- LaAg₂Sn₂ in P2₁/m: r2SCAN unit cell volume (Z = 2) 246.8 Å³, volume per atom 24.68 Å³
- CsLu3O4F2 in P-3m1: HSEsol unit cell volume 150.7 Å³, number of atoms in the cell 10
- KFe₂As₂ in I4/mmm: PBEsol unit cell volume (10 atoms) 188.5 Å³, volume per atom 18.85 Å³
- Ga3AlSeTe5 in Cm: PET-OMat-S (machine-learned potential) unit cell volume 646.3 Å³, number of atoms in the cell 20